First-principles data

Task: estimate the r2SCAN result for a random mixed crystal of GdxBi1−xVO4 (x = 0.375) in #141.
Answer: average first-neighbour Gd–O interatomic distance 2.41 Å and average first-neighbour Bi–O interatomic distance 2.44 Å

Task: estimate the r2SCAN result for a random mixed crystal of ScxY1−xAlO3 (x = 0.25) in #62.
Answer: average first-neighbour Sc–O interatomic distance 2.32 Å and average first-neighbour Y–O interatomic distance 2.39 Å

Task: estimate the r2SCAN result for a random mixed crystal of GaxSc1−xTaO4 (x = 0.65) in #13.
Answer: average first-neighbour Ga–O interatomic distance 2.00 Å and average first-neighbour Sc–O interatomic distance 2.10 Å

Q: What does r2SCAN+rVV10 give for a random mixed crystal of Bi2Te2.667Se0.333 in #166?
A: The average first-neighbour Bi–Te interatomic distance is 3.15 Å and the average first-neighbour Bi–Se interatomic distance is 3.03 Å.

Task: estimate the r2SCAN result for a random alloy of Ca2Ga1.786Al0.214O5 in Ima2.
Answer: average first-neighbour Ga–O interatomic distance 1.94 Å and average first-neighbour Al–O interatomic distance 1.90 Å

Task: estimate the r2SCAN+U result for a random mixed crystal of LaTixSc1−xO3 (x = 0.75) in #62.
Answer: average first-neighbour Ti–O interatomic distance 2.06 Å and average first-neighbour Sc–O interatomic distance 2.09 Å

Task: estimate the r2SCAN+rVV10 result for a random mixed crystal of GaxAl1−xSb (x = 0.111) in #216.
Answer: average first-neighbour Ga–Sb interatomic distance 2.65 Å and average first-neighbour Al–Sb interatomic distance 2.67 Å

Task: estimate the r2SCAN result for a random alloy of YLuO3 in Ia-3.
Answer: average first-neighbour Y–O interatomic distance 2.28 Å and average first-neighbour Lu–O interatomic distance 2.24 Å

Q: What does r2SCAN+rVV10 give for a random mixed crystal of MgSe1−xSx (x = 0.756) in #216?
A: The average first-neighbour Mg–Se interatomic distance is 2.55 Å and the average first-neighbour Mg–S interatomic distance is 2.45 Å.

Q: What does r2SCAN give for a random mixed crystal of NiSi1−xGex (x = 0.25) in #62?
A: The average first-neighbour Ni–Si interatomic distance is 2.34 Å, the average first-neighbour Ni–Ge interatomic distance is 2.39 Å, the average first-neighbour Si–Si interatomic distance is 2.67 Å, the average first-neighbour Si–Ge interatomic distance is 2.72 Å and the average first-neighbour Ge–Ge interatomic distance is 2.73 Å.